Simulation summary

At the r²SCAN+D3(BJ)-ATM level, the (010) facet of SrSiO3 in Pna2_1, No. 33 (5.6-Å-thick slab) shows a surface ionization potential (IP) of 5.43 eV.